Calculated properties

W5Ta3 [R32] by MS-B86bl → unit-cell volume (hexagonal axes, Z = 3) 401.1 Å³, volume per atom 16.71 Å³
Cu2CdSiS3Te [Cm] by PET-MAD-S 1.6 (machine-learned potential) → unit-cell volume (16 atoms) 337.1 Å³
NbKTe2 [P63/mmc] by r2SCAN → unit-cell volume (Z = 2) 227.0 Å³
C5N [R-3c] by r2SCAN+rVV10 → unit-cell volume (hexagonal axes, 216 atoms) 2061 Å³
KrH2 [P42/mnm] by BEEF-vdW → unit-cell volume (Z = 2) 173.8 Å³, volume per atom 28.97 Å³
CrEuF5 [P21/c] by r2SCAN+U → unit-cell volume (Z = 4) 427.8 Å³, volume per atom 15.28 Å³
SnWS4 [Imma] by r2SCAN → unit-cell volume (Z = 4) 549.6 Å³
Co12Rh3Pt [R3m] by r2SCAN → unit-cell volume (hexagonal axes, Z = 3) 568.3 Å³
CaMn3Al9 [C2/m] by PBE → unit-cell volume (Z = 2) 407.2 Å³, volume per atom 15.66 Å³
FeMo17Si36 [P4/mmm] by r2SCAN → unit-cell volume (54 atoms) 717.7 Å³, volume per atom 13.29 Å³
ScMn4N5 [P3m1] by r2SCAN → unit-cell volume (10 atoms) 111.1 Å³
KCN (potassium cyanide) [Pnma] by r2SCAN → unit-cell volume (Z = 4) 473.2 Å³, volume per atom 39.44 Å³